Computed values

Sb2SeSI2 (space group Pmc21, No. 26) by PET-MAD-S 1.6+D3(BJ) (machine-learned potential) => unit cell volume 371.9 Å³, number of formula units Z 2, volume per atom 30.99 Å³
AuAgCl6 (space group R-3, No. 148) by WC => unit cell volume (hexagonal axes, Z = 3) 529.2 Å³
AlN (space group P63/mmc) by DFT (LDA) => unit cell volume (Z = 2) 57.32 Å³
Ag7O8 (space group Pm-3, No. 200) by DFT (r2SCAN) => unit cell volume 200.5 Å³, number of formula units Z 1
AlRhF6 (space group R-3, No. 148) by DFT-PBEsol => conventional cell volume (hexagonal axes) 268.3 Å³, number of formula units Z 3, volume per atom 11.18 Å³
NaLiTa2N4 (space group R-3m, No. 166) by DFT (r2SCAN) => cell volume V (hexagonal axes) 267.4 Å³, number of formula units Z 3
InGe2Te3 (space group Immm, No. 71) by r2SCAN+rVV10 => unit cell volume 328.8 Å³, number of atoms in the cell 12
Ga2Al2NP3 (space group Cm, No. 8) by MACE-MPA-0 (machine-learned potential) => volume of the unit cell (Z = 2) 297.7 Å³
Rh2NiAl4 (space group R-3m, No. 166) by SevenNet-l3i5 (machine-learned potential) => conventional cell volume (hexagonal axes, 21 atoms) 304.5 Å³, volume per atom 14.50 Å³
SnSi3C2Ge2 (space group Cm, No. 8) by PET-OMat-S (machine-learned potential) => cell volume V (16 atoms) 271.4 Å³, volume per atom 16.96 Å³
W2Mn3Os (space group P63/mmc, No. 194) by DFT (r2SCAN) => unit cell volume 162.8 Å³, number of formula units Z 2
IrPt3Si2 (space group P-62m) by DFT (r2SCAN) => unit cell volume (Z = 3) 259.7 Å³
NiCoS2 (space group P-4m2) by r2SCAN+rVV10 => conventional cell volume 64.80 Å³, number of formula units Z 1, volume per atom 16.20 Å³
KLaS4 (space group P4/nbm, No. 125) by r2SCAN+rVV10 => unit-cell volume (Z = 2) 297.6 Å³
Ba2ZnSeO6 (space group Fm-3m, No. 225) by mBEEF => cell volume V (Z = 4) 517.1 Å³
Cu4BrCl3 (space group P-43m, No. 215) by r2SCAN+rVV10 => unit-cell volume 157.1 Å³, number of atoms in the cell 8, volume per atom 19.64 Å³
KSmPdO3 (space group C2/m, No. 12) by DFT-PBE => conventional cell volume 380.2 Å³, number of atoms in the cell 24
Li3Al2Nb3O12 (space group R3, No. 146) by DFT (LDA) => volume of the unit cell (hexagonal axes, Z = 3) 578.4 Å³
Ga2AlN3 (space group P-3m1, No. 164) by rev-vdW-DF2 => cell volume 55.83 Å³, number of formula units Z 1
Ba2SnTiO6 (space group P4/mmm, No. 123) by DFT-PBE => unit cell volume (10 atoms) 139.1 Å³, volume per atom 13.91 Å³
LaZnAl2Ge (space group Fmm2, No. 42) by optB88-vdW => conventional cell volume 412.5 Å³, number of formula units Z 4
Na3Eu(CO3)3 (space group Ama2) by DFT (r2SCAN) => volume of the conventional unit cell 781.4 Å³, number of formula units Z 4
Sn2SSe (space group P4/mmm) by DFT-PBE => cell volume V (4 atoms) 105.7 Å³
LiCaN (space group Pnma, No. 62) by MACE-MPA-0 (machine-learned potential) => unit cell volume 170.8 Å³, number of formula units Z 4
Mg2HfZrCu4 (space group P4/mmm, No. 123) by DFT-PBEsol => cell volume V (8 atoms) 124.4 Å³
Li2AgSO4F (space group P-42m, No. 111) by HSE03+SOC => unit-cell volume 108.3 Å³, number of atoms in the cell 9
alpha-GeTe (space group R3m, No. 160) by r2SCAN+rVV10 => unit cell volume (hexagonal axes, 6 atoms) 163.3 Å³
Al3PAs2 (space group I-4m2, No. 119) by optB88-vdW => volume of the unit cell 270.3 Å³, number of atoms in the cell 12
Pb3SSe2 (space group C2/m, No. 12) by PET-OMAD-S (machine-learned potential) => unit cell volume 330.3 Å³, number of atoms in the cell 12, volume per atom 27.52 Å³
SrAlGeH (space group P3m1) by DFT-PBEsol => cell volume 75.09 Å³, number of formula units Z 1, volume per atom 18.77 Å³
Cs2SrMgBi2 (space group P-4m2, No. 115) by DFT (r2SCAN) => unit cell volume 266.7 Å³, number of formula units Z 1
Ba2PbInO6 (space group C2/m, No. 12) by r2SCAN+rVV10 => volume of the unit cell 303.8 Å³, number of atoms in the cell 20